According to r²SCAN, Heusler Ru2TaAl (Fm-3m) has a cell volume V (Z = 4) of 232.2 Å³ and a volume per atom of 14.51 Å³.
According to r²SCAN, cubic Nb3NiAl2N (Fd-3m) has a conventional cell volume of 1541 Å³ and a number of formula units Z of 16.
According to SevenNet-l3i5 (machine-learned potential), monoclinic LaY2Co4In2 (C2/m) has a volume of the conventional unit cell of 366.0 Å³, a number of atoms in the cell of 18 and a volume per atom of 20.33 Å³.
At the rev-vdW-DF2 level, 2H graphite (carbon) shows a unit-cell volume of 34.75 Å³ and a number of atoms in the cell of 4.
According to r²SCAN, tetragonal Ca2ZnN2 (I4/mmm) has a cell volume of 159.4 Å³, a number of formula units Z of 2 and a volume per atom of 15.94 Å³.
According to r2SCAN+U, orthorhombic Li3Mn(CO3)3 (Ama2) has a cell volume of 663.0 Å³, a number of formula units Z of 4 and a volume per atom of 10.36 Å³.
According to WC, cubic SrTiO3 (Pm-3m) has a conventional cell volume of 59.27 Å³ and a number of atoms in the cell of 5.
According to PET-OMat-S (machine-learned potential), hexagonal Hf2TlN (P63/mmc) has a cell volume V of 137.7 Å³, a number of atoms in the cell of 8 and a volume per atom of 17.21 Å³.
At the PET-OMat-S+D3(BJ) (machine-learned potential) level, trigonal Zn2PBr (P3m1) shows a unit cell volume of 93.69 Å³ and a number of formula units Z of 1.
According to HISS, monoclinic Nb2NiSb (P21/m) has a cell volume (8 atoms) of 134.8 Å³ and a volume per atom of 16.85 Å³.
According to PBEsol, TiCoCuAl (Pmm2) has a cell volume V (4 atoms) of 51.32 Å³.
According to r²SCAN, orthorhombic Mg3Pt3Au2B (Pmc21) has a cell volume V (18 atoms) of 280.3 Å³.
At the HSE06 level, monoclinic La2YIn3SeS5 (Cm) shows a unit cell volume (Z = 2) of 681.6 Å³.
At the HSE06 level, tetragonal TiMoWO9 (P4mm) shows a unit-cell volume of 167.5 Å³ and a number of formula units Z of 1.
At the LAK level, rhombohedral Pb2BiTaO6 (R-3) shows a volume of the conventional unit cell (hexagonal axes, Z = 3) of 469.6 Å³.
According to MACE-MPA-0 (machine-learned potential), rhombohedral InGa2AlO6 (R-3) has a unit-cell volume (hexagonal axes) of 324.4 Å³ and a number of formula units Z of 3.
According to r²SCAN, monoclinic Cu2HfTeSe2 (C2/m) has a cell volume (24 atoms) of 532.8 Å³.
According to MACE-MPA-0 (machine-learned potential), trigonal TaSi3C4 (P3m1) has a volume of the conventional unit cell (8 atoms) of 92.37 Å³ and a volume per atom of 11.55 Å³.
According to vdW-DF-C09, w-boron nitride has a unit cell volume of 23.89 Å³, a number of atoms in the cell of 4 and a volume per atom of 5.973 Å³.
According to r2SCAN+rVV10, monoclinic MnTaNb2S6 (P21) has a cell volume V of 371.2 Å³ and a number of atoms in the cell of 20.
At the PBE level, orthorhombic TiWSi4 (F222) shows a unit cell volume (24 atoms) of 333.2 Å³.
At the r2SCAN+rVV10 level, monoclinic PdSiS3 (C2/m) shows a cell volume (20 atoms) of 414.6 Å³.
According to revTPSS, monoclinic ZrMoWO8 (Cm) has a volume of the unit cell (Z = 2) of 382.7 Å³.
According to rev-vdW-DF2, BiSbS3 (R3m) has a cell volume V (hexagonal axes, 15 atoms) of 377.6 Å³.